DFT results

HSE06 predicts that Ba3ThSe7 in Imm2 has a calculated band gap of 1.76 eV.
HSE06 gives rock-salt calcium monoselenide (pressurized to 2 GPa) a calculated band gap of 2.83 eV. In the lab, CaSe (NaCl structure, Fm-3m) at ambient pressure shows a band gap of 3.85 eV (2 K, indirect, X-Gamma).
HSE06@PBE gives zirconium(IV) oxide in No. 137 a calculated band gap of 6.10 eV. In experiments on it, the band gap is 5.8 eV (tetragonal).
r²SCAN+D4 gives GeNCl in No. 29 a calculated band gap of 3.83 eV.
r2SCAN predicts that IrCu in No. 123 has a calculated band gap of 0.00 eV.
HSE06 predicts that La2CCl2 in R-3m has a calculated band gap of 1.18 eV.
HSE06 predicts that Ag2BaSiS4 in I-42m has a calculated band gap of 2.03 eV. Experimentally, it has a band gap of 2.2 eV (tetragonal).
r²SCAN+rVV10 predicts that Cs2MgH4 in No. 62 has a calculated band gap of 3.49 eV.